When ScY2Te2 (P4/mbm, No. 127) is calculated with r²SCAN+rVV10, the resistivity times mean free path along worst axis is 59.1 ×10⁻¹⁶ Ω m². We ran r2SCAN meta-GGA on CdOsNa2H6 (P-3m1, No. 164) and found that its field gradient Vzz (Na) is 1.56 ×10²¹ V/m², its field gradient's asymmetry (Na) is 0.00, its quadrupole coupling size (Na) is 3.92 MHz, its highest NQR line (Na) is 1.96 MHz, its field gradient Vzz (Cd) is -30.8 ×10²¹ V/m² and its field gradient's asymmetry (Cd) is 0.00. We ran PET-MAD-S 1.6 (machine-learned potential) on CdPb5Se3Te3 (P3m1, No. 156) and found that its formation energy is -0.58 eV per atom. We ran r2SCAN meta-GGA on Ni2Pt7 (P-31m, No. 162) ((11-20) plane strained biaxially by +1.6%) and found that its lowest optical phonon at the zone centre (negative if imaginary) is 57.11 cm⁻¹. When Zr5Rh6In (Immm) is calculated with r2SCAN meta-GGA, the states at the Fermi level is 0.67 per eV per atom. We ran r²SCAN+rVV10 on Imma silicon triboride (110) covered by Fm-3m rhodium(111) (remark: this method failed a lab check: work of separation) and found that its work of separation is 3.98 J/m². When Sn3InPd12 (P4/mmm, No. 123) is calculated with r2SCAN meta-GGA, the states at Fermi level with spin-orbit coupling is 0.50 per eV per atom. We ran r2SCAN meta-GGA on AlSbO4 (I41md, No. 109) (temp. 300 K) and found that its frequency below which heat is carried (50%) is 97 cm-1 and its frequency below which heat is carried (90%) is 226 cm-1. We ran r2SCAN meta-GGA on Ga4Pt3Sr (P4/mmm, No. 123) and found that its reflectance (450 nm) is 51 %, its reflectance (550 nm) is 63 %, its reflectance (633 nm) is 71 % and its reflectance (650 nm) is 73 %. We ran r2SCAN meta-GGA on Zn3Pt2Ir (Cmmm, No. 65) and found that its colour CIELAB (L*) is 80, its colour CIELAB (a*) is 0.00, its colour CIELAB (b*) is 4 and its colour CIELAB (C*) is 4. We ran r2SCAN meta-GGA on NbZr3C4 (R-3m, No. 166) and found that its density is 6.85 g/cm³, its energy above competing phases is 7 meV/atom, its cohesive energy is 7.66 eV/atom and its states at Fermi level is 0.25 per eV per atom. We ran r2SCAN meta-GGA on In8MgCa2 (P4/mmm, No. 123) and found that its colour CIELAB (L*) is 92, its colour CIELAB (a*) is 0.00, its colour CIELAB (b*) is 1 and its colour CIELAB (C*) is 1. When p-type transport in ordered Mg0.4Cd0.6Te0.2S0.8 (I-4m2, No. 119) is calculated with r²SCAN+SOC, the Seebeck coefficient at 300 K (doping 1e+18 per cm³) is 584 μV/K, the Seebeck coefficient at 300 K (doping 1e+19 per cm³) is 391 μV/K, the Seebeck coefficient at 300 K (doping 1e+20 per cm³) is 224 μV/K and the Seebeck coefficient at 300 K (doping 1e+21 per cm³) is 63 μV/K. When RhSbSe4 (C2/m, No. 12) (temp. 300 K) is calculated with r²SCAN+rVV10, the lattice thermal conductivity is 16 W/(m K), the isotopically pure lattice thermal conductivity is 16 W/(m K), the lattice thermal conductivity in 100 nm grains is 8.2 W/(m K), the lattice thermal diffusivity is 9.5 mm²/s, the isochoric heat capacity is 1.66 MJ/(m³ K) and the heat capacity weighted anharmonic linewidth percent of frequency is 0.50. When In(NO3)3·5H2O (C2/c) is calculated with r²SCAN+rVV10, the electron mass (at 16° from the normal to the bc plane) is 9.3 m_e, the electron mass (along b) is 21 m_e and the electron mass (at 16° from c) is 47 m_e. We ran HSE06 hybrid DFT on As on O's site in HfZrO4 (P21) (site 2a at 0.43 0.14 0.37) (remark: further charges may be stable) and found that its zero phonon line (hole capture at charge -1) is 3.32 eV, its relaxation energy (hole capture at charge -1) is 0.83 eV, its mean phonon energy (hole capture at charge -1) is 59 meV, its lower bound on the Huang Rhys factor (hole capture at charge -1) is 14.1, its classical barrier to nonradiative capture (hole capture at charge -1) is 1.86 eV and its emission peak if radiative (hole capture at charge -1) is 2.49 eV. We ran r2SCAN meta-GGA on Ga2InF9 (P321, No. 150) and found that its energy above hull is 25 meV/atom, its cohesive energy is 4.18 eV/atom and its density is 4.65 g/cm³. When V_Si in wurtzite-stannite ZnAg2SiS4 is calculated with r²SCAN with HSE06 band edges, the transition level above valence band (+2/+1) is 0.47 eV, the transition level below conduction band (+2/+1) is 2.07 eV, the transition level above valence band (-1/-2) is 1.45 eV, the transition level below conduction band (-1/-2) is 1.09 eV, the transition level above valence band (-2/-4) is 2.39 eV and the transition level below conduction band (-2/-4) is 0.15 eV. We ran HSE06+SOC on In0.25Ga0.75P/GaP0.8125Sb0.1875 on AlP0.875Sb0.125(001) and found that its electron barrier from the first layer into the second is -0.058 eV, its hole barrier from the first layer into the second is -0.454 eV, its calculated first layer's gap is 2.171 eV and its calculated second layer's gap is 1.659 eV. When Ir5Co4 (I4/mmm, No. 139) is calculated with r2SCAN meta-GGA, the net magnetic moment is 0.00 μB per atom. When NaOsAsO6 (C2) is calculated with r2SCAN meta-GGA, the calculated band gap is 0.71 eV. When Mn3NiNd4O12 (P-1, No. 2) is calculated with r²SCAN+U, the bulk modulus is 169 GPa. We ran r2SCAN meta-GGA on SnTa4C2P(11-20) (P-6m2, No. 187) (8.1-Å-thick slab) and found that its surface energy is 2.38 J/m². We ran r2SCAN meta-GGA on RuSmAsO (P4/nmm, No. 129) and found that its shear modulus is 52.6 GPa, its Young's modulus is 137 GPa, its Poisson ratio is 0.30, its density is 8.36 g/cm³, its hydrostatic bulk modulus is 107 GPa and its universal anisotropy index is 0.80.